Calculations on Mo3MnInSnC2 (P3m1) (2 + 2 superlattice) with DFT-PBEsol yield a spin polarization near EF of -16.66 % and a highest spin magnetic moment among all atomic sites of 1.901 μ_B.
Calculations on GdTe2 (P4/nmm) (+2% uniaxial strain along [001], other dimensions held) with hybrid DFT (HSE06) yield a spin polarization near EF of 11.62 % and a highest spin magnetic moment among all atomic sites of 6.896 μ_B.